First-principles data

Q: What does r2SCAN give for ordered Ba0.5Sr0.125Ca0.375 [Pmn21, #31]?
A: The electrons per atom (filled shells, Ba 5p) is 6.0 and the band centre from the Fermi level (filled shells, Ba 5p) is -14.55 eV.